First-principles data

We ran PET-MAD-S 1.6 (machine-learned potential) on LaZnHfAs3 in P21/m and found that its unit-cell volume is 275.8 Å³ and its number of formula units Z is 2.